DFT results

| Crystal | Symmetry | Method | Formation energy from the elements [eV atom⁻¹] |
|---|---|---|---|
| monoclinic Hf2S4Se2V | C2/m | r²SCAN+rVV10 | -1.47 |